DFT results

Crystal	Space group	Case	Theory	Result
MnFe₅Pt₆	Cmmm	-	r2SCAN meta-GGA	magnetic moment 0.0 μB/atom
Y₅Ge₃	P6₃/mcm	for T = 600 K	r2SCAN meta-GGA	cubic force at classical thermal amplitudes (% of harmonic) 21; percentage share of four-phonon interactions in the scattering of heat-conducting phonons 18; coherences' conductivity κ_C as a percentage of total lattice thermal conductivity 13